Simulation summary

compound & space group & system & method & remark & result \\
\hline
Ba$_2$ScSbO$_6$ & Fm-3m & antisite Ba on the Sc sublattice (Ba$_{\mathrm{Sc}}$) & r²SCAN with HSE06 band edges & further charges may be stable & ZPL position for electron capture by a center of charge 0 4.44 eV; relaxation energy for electron capture in charge state 0 1.56 eV; average phonon energy ⟨ħω⟩ for electron trapping at a defect of charge 0 53 meV; lower-bound Huang-Rhys factor for capture of an electron by the defect with charge 0 29.5; classical energy barrier to non-radiative electron capture by the defect in charge state 0 1.33 eV; luminescence peak if a centre of charge 0 captures an electron radiatively 2.88 eV \\
Ag(100) on top of monoclinic HfO$_2$(11-1) & - & - & r²SCAN+rVV10 & this method failed a lab check: work of separation & ideal work of separation 0.791 J m-2 \\
P6422 TaSi2(10-10) on Pnma YF3(111) & - & - & r²SCAN+rVV10 with HSE06 band edges & this method failed a lab check: a barrier's change between two metals on one substrate & Schottky barrier to the conduction band 3.35 eV; Schottky barrier to the valence band 6.97 eV \\
Cr$_8$Ru & I4/mmm & - & r²SCAN & - & V/N 13.0 Å^3/atom \\